{"compound": "Ba2Au", "space_group": "C2/m", "method": "r2SCAN+rVV10", "cohesive energy [eV atom⁻¹]": 3.27, "crystallographic density Dx [g/cm3]": 6.02}
{"compound": "Sr5Ag", "space_group": "P4/mmm", "method": "r2SCAN", "cohesive energy [eV atom⁻¹]": 2.04, "crystallographic density Dx [g/cm3]": 3.24}
{"compound": "antiferroelectric NaCN", "space_group": "Pmmn", "method": "AFQMC", "cohesive energy [eV atom⁻¹]": 4.845}
{"compound": "CeHg4Pb", "space_group": "P6/mmm", "method": "r2SCAN", "cohesive energy [eV atom⁻¹]": 1.75, "crystallographic density Dx [g/cm3]": 12.38, "formation energy E_f calculated with spin–orbit coupling (SOC) [eV atom⁻¹]": -0.352}
{"compound": "Ca2La3Mg2", "space_group": "No. 65", "method": "r2SCAN", "cohesive energy [eV atom⁻¹]": 2.77, "crystallographic density Dx [g/cm3]": 3.67}
{"compound": "CeYGeCl2", "space_group": "No. 156", "method": "r2SCAN+rVV10", "cohesive energy [eV atom⁻¹]": 4.99, "crystallographic density Dx [g/cm3]": 4.47}
{"compound": "KNaNpO3", "space_group": "No. 11", "method": "r2SCAN", "cohesive energy [eV atom⁻¹]": 5.06, "crystallographic density Dx [g/cm3]": 5.84, "formation energy E_f calculated with spin–orbit coupling (SOC) [eV atom⁻¹]": -2.569}
{"compound": "Ba4Sr2Pd", "space_group": "C2/m", "method": "r2SCAN", "cohesive energy [eV atom⁻¹]": 2.47, "crystallographic density Dx [g/cm3]": 3.54}
{"compound": "Ba12Ag6Ga", "space_group": "No. 204", "method": "r2SCAN", "cohesive energy [eV atom⁻¹]": 2.52, "crystallographic density Dx [g/cm3]": 4.95}
{"compound": "PdInTeO6", "space_group": "No. 102", "method": "r2SCAN", "cohesive energy [eV atom⁻¹]": 3.94, "formation energy E_f calculated with spin–orbit coupling (SOC) [eV atom⁻¹]": -1.067}
{"compound": "Tl2HgNpBr8", "space_group": "No. 10", "method": "r2SCAN+rVV10", "cohesive energy [eV atom⁻¹]": 2.95, "crystallographic density Dx [g/cm3]": 5.62, "formation energy E_f calculated with spin–orbit coupling (SOC) [eV atom⁻¹]": -1.077}
{"compound": "Zn2NpI8", "space_group": "No. 12", "method": "r2SCAN+rVV10", "cohesive energy [eV atom⁻¹]": 2.63, "crystallographic density Dx [g/cm3]": 5.26, "formation energy E_f calculated with spin–orbit coupling (SOC) [eV atom⁻¹]": -0.806}
{"compound": "Cs3RbNp2Te6", "space_group": "No. 12", "method": "r2SCAN+rVV10", "cohesive energy [eV atom⁻¹]": 3.58, "crystallographic density Dx [g/cm3]": 5.57, "formation energy E_f calculated with spin–orbit coupling (SOC) [eV atom⁻¹]": -1.239}
{"compound": "K3Sr2NpSe6", "space_group": "No. 12", "method": "r2SCAN+rVV10", "cohesive energy [eV atom⁻¹]": 4.08, "crystallographic density Dx [g/cm3]": 4.48}
{"compound": "K3NpTi2Te6", "space_group": "No. 12", "method": "r2SCAN+rVV10", "cohesive energy [eV atom⁻¹]": 3.86, "crystallographic density Dx [g/cm3]": 5.20, "formation energy E_f calculated with spin–orbit coupling (SOC) [eV atom⁻¹]": -1.129}